We ran r²SCAN on TaTiMoRh in P4mm and found that its formation energy per atom is -0.5 eV atom⁻¹.

We ran r²SCAN on TiGaAl in I41/amd and found that its bulk elastic modulus is 117 GPa.

We ran r²SCAN on MoNi4Pt3 in Immm and found that its plasma frequency is 3.77 eV, its Fermi velocity v_F (rms) is 2.39 ×10⁵ m/s, its resistivity–mean free path product (ρλ) is 9.82 ×10⁻¹⁶ Ω m², its ħω_p,min is 3.19 eV, its ħω_p (max) is 4.03 eV and its resistivity × MFP along the best axis is 8.48 ×10⁻¹⁶ Ω m².

When Ag3NbS4 in P-43m is calculated with r2SCAN+rVV10, the nearest-neighbour bond length d(Nb–S) is 2.34 angstrom and the nearest-neighbour bond length d(Ag–S) is 2.52 angstrom.

We ran HSE on a neutral interstitial He atom in MgRh4Al3 in P4/mmm (32-atom simulation cell, with respect to the elemental phases) (remark: doubtful: it includes the strain energy of another functional's geometry) and found that its energy of formation is 5.1 eV.

When SrCrF4 in C2/c is calculated with r2SCAN+U shifted to the HSE06 gap, the index of refraction at 589 nm almost perpendicular to the ab-plane is 1.50, the RI at 589 nm (along b) is 1.50 and the refractive index n at 6° from [100] (λ = 589 nm) is 1.51.

When Hf3Co6B3Si2Ge in Fmm2 (-1.5% biaxial strain in the (001) plane) is calculated with HSE, the theoretical energy gap is 0.0 eV.

When Sc3MoC4 in Immm is calculated with r²SCAN, the largest spin magnetic moment in an atom-centered sphere is 0.36 μB.

When the V 2p core level of 1T-VS2 in P-3m1 (reference: vanadium, in space group 229) is calculated with r²SCAN, the core-electron binding energy (CEBE) measured from the Fermi level is 512.45 eV, the binding energy shift ΔE_B is 0.35 eV, the initial-state contribution to the binding energy shift is 1.32 eV and the final-state part of the XPS binding energy shift is -0.97 eV.

We ran isotropic Eliashberg theory in r2SCAN on Ti4O7 in C2/m (spin-orbit: if heavy) and found that its superconducting critical temperature T_c from the isotropic Eliashberg equations is 1.4 K.

We ran r2SCAN+rVV10 on Fm-3m NbC(100) on Pnma SrCaSi(100) (remark: this method failed a lab check: work of separation) and found that its W_sep is 0.87 J/m^2.

When CrB4(001) [Pnnm] covered by NbTe2(20-1) [C2/m] is calculated with r2SCAN+rVV10, the W_sep is 1.09 J/m^2, the closest atomic contact across the interface is 2.32 angstrom and the contact potential difference (CPD) is 0.240 eV.